DFT results

DFT (r2SCAN) predicts that Pb3STe2 in C2/m has a unit cell volume of 382.8 Å³ and a number of formula units Z of 2.